Computed values

* C40 tantalum digermanide: GGA-PBEsol cell volume V 142.3 Å³, number of formula units Z 3
* Zn₃Si [Pmm2]: r2SCAN meta-GGA conventional cell volume 60.03 Å³, number of formula units Z 1, volume per atom 15.01 Å³
* RaBaO₂ [P3̄m1]: r2SCAN meta-GGA cell volume (24 atoms) 537.6 Å³, volume per atom 22.40 Å³
* galena (PbS) [Fm-3m]: GGA-PBE unit cell volume (8 atoms) 217.2 Å³
* YNbPtZn [Pm]: CHGNet 0.3.0 (machine-learned potential) (remark: doubtful: it relaxed to a cell whose proportions differ from the given one's by over 8%) cell volume 78.97 Å³, number of formula units Z 1
* BaPbTi₂S₆ [P4/mmm]: GGA-PBEsol conventional cell volume 212.0 Å³, number of atoms in the cell 10
* Ca₂NiGa₇ [P4̄m2]: r2SCAN meta-GGA unit cell volume (10 atoms) 186.6 Å³
* BiSb (bismuth antimonide) [Amm2]: vdW-DF-cx volume of the unit cell 124.3 Å³, number of atoms in the cell 4
* TiNbCN [R3m]: PET-MAD-S 1.6 (machine-learned potential) unit cell volume (hexagonal axes, Z = 3) 126.1 Å³
* Sr₂Ga₃Ge [Pmm2]: r2SCAN+D3(BJ) cell volume 148.4 Å³, number of formula units Z 1, volume per atom 24.73 Å³
* ScPd₂Al [I4/mmm]: r2SCAN meta-GGA unit cell volume 255.4 Å³, number of formula units Z 4
* MgTi2O4 [I41/a]: r2SCAN+U volume of the conventional unit cell (Z = 4) 314.4 Å³
* Mg2HgZn2Te5 [R3m]: r2SCAN+SOC unit cell volume (hexagonal axes) 958.3 Å³, number of formula units Z 3
* SrSc₂NbO₆ [R32]: GGA-PBE cell volume V (hexagonal axes) 394.2 Å³, number of atoms in the cell 30
* SnSi₃CGe₃ [Pmm2]: r2SCAN meta-GGA unit-cell volume (8 atoms) 155.0 Å³
* Hg5S4Se [I-4m2]: MACE-MPA-0+D3(BJ) (machine-learned potential) unit cell volume (20 atoms) 535.8 Å³, volume per atom 26.79 Å³